When NbMoC [#43] is calculated with r2SCAN with the coupling to phonons, the Sommerfeld coefficient γ in r2SCAN, with any correction for spin-orbit coupling is 4.65 mJ/(mol K²).

We ran r2SCAN with the coupling to phonons on VMoB2 [Amm2] and found that its Sommerfeld coefficient γ in r2SCAN, with any correction for spin-orbit coupling is 6.42 mJ/(mol K²).

When Sc5S6 [#12] is calculated with r2SCAN with the coupling to phonons, the Sommerfeld coefficient γ in r2SCAN, with any correction for spin-orbit coupling is 15.04 mJ/(mol K²).

We ran r2SCAN with the coupling to phonons on Y3Ni2B2N3 [#139] (spin-orbit: if heavy) and found that its Sommerfeld coefficient γ in r2SCAN, with any correction for spin-orbit coupling is 8.74 mJ/(mol K²).